compound & space group & system & theory & result \\
\hline
C₃H₉AlO₉ & No. 148 & - & r2SCAN+rVV10 shifted to the HSE06 gap & static refractive index n(0) 1.48; high-frequency dielectric constant ε∞ 2.18; n(589 nm) 1.49; double refraction at long wavelengths 0.001; birefringence at 589 nm 0.001; Abbe no. 66 \\
CoIr₄Al₅ & No. 123 & - & DFT-r2SCAN & absolute value of the spin moment μS at the Co site (SOC included) 0.84 μ_B \\
BaLaMn₂S₅ & No. 123 & (001) in-plane biaxial strain of -0.75% & vdW-DF-cx & density of states N(E) averaged over approximately EF ± 0.2 eV 0.397 states/eV per atom; spin polarization near the Fermi level -11.44 %; max. atomic spin moment ms 3.742 μ_B \\
monoclinic InSe & - & N_Se defect, at the allowed chemical potentials that minimize its formation energy & r2SCAN+rVV10 with HSE06 band edges & ΔEf(q = +2) with the Fermi energy at the VBM 3.11 eV; ΔEf(q = +1) with the Fermi energy at the VBM 3.00 eV; ΔEf(q = 0) with the Fermi energy at the VBM 2.85 eV; ΔEf(q = -1) with the Fermi energy at the VBM 3.17 eV \\
SrPdGeN & No. 129 & - & DFT-r2SCAN & ρa(300 K) 28 μΩ cm; resistivity parallel to c at 300 K 63 μΩ cm \\
CrTi(PO₄)₃ & No. 1 & - & r2SCAN+U & E_above_hull 78 meV/atom; density 2.93 g cm⁻³ \\
Ba₃Al₂Si₄ & No. 12 & - & DFT-r2SCAN & G 36.5 GPa; elastic modulus 88.1 GPa; Poisson ratio (ν) 0.21; density 4.08 g cm⁻³; K 49.3 GPa; universal elastic anisotropy index 0.52 \\
SnCd₃STe₃ & No. 156 & (11-20) in-plane biaxial strain of +1.6%, no out-of-plane cell relaxation & DFT-HSE06 & calculated E_gap 0.46 eV \\